Computed values

r²SCAN gives Zr5Si2Bi2 (space group Cmce) an abs. cross section per particle volume (small sphere in water, 400–700 nm) of 14 μm²/μm³ and an abs. cross section per particle volume (small sphere in water, 700–1350 nm) of 5.8 μm²/μm³.

LDA predicts that WTi3C4 (space group I4/mmm) has a formation energy per atom of -0.77 eV/atom.

PET-OMat-S (machine-learned potential) gives HfNbSi (space group Ima2) a minimum optical phonon frequency ω_min at the Γ point (imaginary modes negative) of 114.7 cm-1.

r²SCAN predicts that TiTa2Ir (space group Ama2) has an interband contribution to ε_2 at 3 eV of 16 and an interband contribution to ε_2 at 5 eV of 11.

r2SCAN + SOC predicts that conduction-band electrons in BaCaMgBi2 (space group Cmc21) (remark: The undoped crystal's own electrons and holes change the coefficient by 10 μV/K or more up to 10¹⁸ per cm³ at 300 K, up to 10¹⁹ at 600 K and up to 10²⁰ at 900 K, and the second set's often at heavier doping and lower temperature too. Those values hang on the gap, and on giving electrons and holes the same relaxation time. r2SCAN usually makes a gap too narrow. HSE06 gives these bands a gap of 0.11 eV) has a peak relaxation-time-normalized power factor at 600 K with S at least 100 μV K⁻¹ in absolute value of 9.4 ×10¹⁰ W/(m K² s) and a peak relaxation-time-normalized power factor at 900 K with S at least 100 μV K⁻¹ in absolute value of 20 ×10¹⁰ W/(m K² s).

r²SCAN predicts that half-Heusler titanium cobalt antimonide (+2.4% biaxial strain parallel to (001), zero out-of-plane strain) has an elastic strain energy of 20.88 meV/atom and an average of the two in-plane principal stresses (tension taken as positive) of 7.942 GPa.

r2SCAN+rVV10 with HSE06 band edges predicts that vanadium on the niobium site in Cu6NbVTe8 (space group P-42m) (under the most favorable growth conditions for the defect) has an energy of formation for net charge 0 with the electron chemical potential at the VBM of -0.01 eV.

SevenNet-0 (machine-learned potential) gives the (100) face of AgCo2NiF8 (space group Cmmm) (slab thickness = 9.9 Å) (remark: not the ground state) a γ_surf of 0.48 J/m^2.

When Cu2V2O7 (β (ziesite), C2/c) is measured, the density is 3.86 g/cm³ (measured specific gravity, synthetic). r2SCAN+U gives Cu2V2O7 (space group P-1) a volumetric mass density of 4.22 g/cc and a formation energy with respect to competing phases of 6 meV/atom.

r2SCAN+rVV10 predicts that Cd3Sb2S4Te2 (space group R-3m) has a cell volume per atom of 24.4 Å³ per atom.

HSE06 predicts that CsCoF4 (space group I4/mcm) has a largest absolute integrated magnetization in any Co atomic sphere of 3.14 μB and a largest absolute integrated magnetization in any F atomic sphere of 0.16 μB.

r2SCAN+rVV10 gives BaLuCuSe3 (space group Cmcm) a VBM-referenced center of mass of the occupied Cu 3d partial DOS of -1.96 eV, a Se 4p electron count per atom (filled states) of 5.0 and a VBM-referenced center of mass of the occupied Se 4p partial DOS of -2.91 eV.

vdW-DF-C09 predicts that AlPN2 (space group P-4m2) has a calculated energy band gap of 0.00 eV.

r2SCAN+rVV10 with HSE06 band edges predicts that a MoSi2(001) contact on AlN(10-10) (remark: this method failed a lab check: a barrier's change between two metals on one substrate) has a φ_Bn of 2.34 eV and a φ_Bp of 3.30 eV.

r2SCAN+rVV10 with HSE06 band edges predicts that the interface between Sr(111) and diamond-type C(001) has a φ_Bn of 4.04 eV.

r2SCAN+rVV10 predicts that Tb3NTe3 (space group P21/c) has an electron effective mass at 12° from c* of 0.72 mₑ, an effective electron mass at 12° to the a direction of 1.3 mₑ and a m_e* along b of 1.5 mₑ.